Simulation summary

Formula; Symmetry; System; Theory; Remark; Result
Sb in place of Si at the interface of NiSi2(110) on Si(110); -; 1.59×10¹⁴ per cm²; HSE06; "a nearly equal site gives another shift; an idealized interface; the same calculation in r2SCAN failed its lab check"; "Schottky barrier height for electrons 0.32 eV; Schottky barrier height to p-type material, φ_Bp 0.83 eV"
Ba2AgO3; Immm, #71; -; HSE06; -; formation energy per atom -1.79 eV per atom
EuY3Se4; Pmmm, #47; -; HSE06; -; calculated bandgap energy 0.00 eV
ordered Sr0.25Ca0.75HfO3; Pm, #6; oxygen vacancy (V_O), site 1b at 0.09 0.5 0.49; r2SCAN with HSE06 band edges; further charges may be stable; "ZPL position for hole capture by a center of charge +1 3.65 eV; relaxation energy for hole capture in charge state +1 1.16 eV; mean phonon energy of the q → q + 1 hole-capture transition with q = +1 52 meV; lower limit of the Huang-Rhys parameter for hole capture at q = +1 22.4; classical hole capture barrier (q = +1) 1.34 eV; PL peak position for radiative hole capture by the +1 charge state 2.49 eV"
La4Ti3O12; R-3, #148; -; GGA-PBEsol; -; formation energy per atom -3.46 eV per atom
Ag2W2O7 (silver ditungstate); P-1, #2; oxygen interstitial (O_i); r2SCAN with HSE06 band edges; -; "acceptor level (0/-) above E_v 1.26 eV; acceptor level (0/-) below E_c 1.60 eV; double acceptor level (-/2-) above E_v 1.81 eV; double acceptor level (-/2-) below E_c 1.05 eV"
Tl2MnZr2S6; C2/m; -; r2SCAN+rVV10; -; "Zr-site V_zz -0.66 ×10²¹ V/m²; Zr-site field-gradient asymmetry parameter 0.82; absolute value of eQV_zz/h at the zirconium nucleus 2.82 MHz; frequency of the uppermost Zr NQR line 0.768 MHz"
CaCrGe2O6; P21/c; -; r2SCAN+U; -; calculated bandgap energy 0.95 eV
Mg2VO3; Ibam, #72; (100) surface; r2SCAN+U; -; γ_surf 1.25 J m-2
Zr2Ni2Cu; Immm, #71; (011) surface, no spin; r²SCAN; -; γ_surf 1.96 J m-2
SrHI3O9; P2_1/c, #14; -; revTPSS; -; formation energy per atom -0.84 eV per atom
PtZn8; I4/mmm, #139; -; r²SCAN; -; "plasma frequency 7.50 eV; root mean square (RMS) electron velocity on the Fermi surface 11.6 ×10⁵ m/s; resistivity–mean free path product (ρλ) 10.7 ×10⁻¹⁶ Ω m²; lowest Drude plasma frequency 7.13 eV; largest intraband plasma frequency 8.18 eV; electrical resistivity times electron mean free path (ρ·λ) for transport along the best axis 9.35 ×10⁻¹⁶ Ω m²"